DFT results

r²SCAN, harmonic run on DyPtGa2 (Cmcm) finished: upper-to-lower edge frequency ratio of the lowest phonon band gap (r2SCAN, 1 if no gap) = 1.11, ZPVE (r²SCAN) = 24.3 meV atom⁻¹, vibrational entropy S_vib at 298 K (r2SCAN) = 156.4 J/(mol K)
r²SCAN+rVV10 run on Tl2Rh2USe6 (C2/m) finished: E_hull = 36 meV atom⁻¹, cohesive energy E_c = 4.27 eV per atom, Fermi-level density of states = 0.27 per eV per atom, γ_bare = 6.9 mJ/(mol K²), D_calc = 7.89 g/cc, SOC-corrected formation energy = -0.747 eV per atom
PBEsol+DMFT run on B19 NbPt finished: Sommerfeld coefficient γ = 3.970 mJ/(mol K²)
r²SCAN+rVV10 run on Nd3Bi7 (Immm) (remark: 4f levels left out) finished: E_hull = 18 meV atom⁻¹, Fermi-level density of states = 0.53 per eV per atom, γ_bare = 12.5 mJ/(mol K²), D_calc = 9.90 g/cc, SOC-corrected formation energy = -0.710 eV per atom
r2SCAN run on BaCaNi4Ge2 (P-6m2) finished: E_hull = 28 meV atom⁻¹, cohesive energy E_c = 4.22 eV per atom, Fermi-level density of states = 0.60 per eV per atom, γ_bare = 11.36 mJ/(mol K²), D_calc = 6.10 g/cc
r²SCAN+rVV10 run on Sr4PdBi2Sb2 (C2/m) finished: E_hull = 91 meV atom⁻¹, cohesive energy E_c = 3.50 eV per atom, Fermi-level density of states = 0.05 per eV per atom, γ_bare = 1.08 mJ/(mol K²), D_calc = 6.30 g/cc, SOC-corrected formation energy = -0.954 eV per atom
PBEsol+DMFT run on LuNi2P2 (P-3m1) finished: Sommerfeld coefficient γ = 11.150 mJ/(mol K²)
r²SCAN+rVV10 run on K5O2Cl2 (C2/m) finished: E_hull = 88 meV atom⁻¹, cohesive energy E_c = 3.04 eV per atom, Fermi-level density of states = 0.27 per eV per atom, γ_bare = 5.76 mJ/(mol K²), D_calc = 2.09 g/cc